Simulation summary

Pt3W (Pmmn, #59) by PET-OMAD-S (machine-learned potential) -> conventional cell volume 119.9 Å³, number of formula units Z 2, volume per atom 14.99 Å³
L21 AlPd2Hf by DFT-LDA -> unit cell volume (Z = 4) 250.3 Å³